Simulation summary

At the r2SCAN+rVV10 level, RhV3Te8 in C2/m shows a DOS(E_F) of 0.37 per eV per atom.
At the r2SCAN+rVV10 shifted to the HSE06 gap level, monoclinic ordered In0.5Ga0.5Br2 in P2/c shows a refractive index (589 nm, nearly ⊥ ab plane) of 2.03, a refractive index at 589 nm for light polarized along b of 2.07 and an index of refraction at 5° to the a-axis for a wavelength of 589 nm of 2.07.